DFT results

DFT-r2SCAN run on trigonal Hf2Si3Ti (space group P-3m1) finished: cell volume (6 atoms) = 109.1 Å³